r²SCAN with HSE06 band edges run on CaAgP (space group P-62m), Ag on Ca's site finished: (-/0) thermodynamic transition level above the valence band edge = 0.02 eV, (-/0) thermodynamic transition level below the conduction band edge = 0.13 eV